Calculated properties

CoCrB3 (Cmcm, #63) by DFT-r2SCAN => electrons per atom (filled shells, Cr 3d) 5.1, band centre from the Fermi level (filled shells, Cr 3d) -2.95 eV, electrons per atom (filled shells, Co 3d) 7.8, band centre from the Fermi level (filled shells, Co 3d) -2.38 eV, electrons per atom (filled shells, B 2p) 2.6, band centre from the Fermi level (filled shells, B 2p) -5.92 eV